Simulation summary

Task: estimate the r2SCAN+U result for CoGe2F6 (C2/c).
Answer: pressure coefficient of the band gap dE_g/dP -22.5 meV/GPa, calculated hydrostatic deformation potential of the gap (dE_g/dlnV) 0.49 eV, calculated direct-gap volume deformation potential a_V 0.58 eV, logarithmic volume derivative of the magnetic moment 0.00 and hydrostatic bulk modulus 21.6 GPa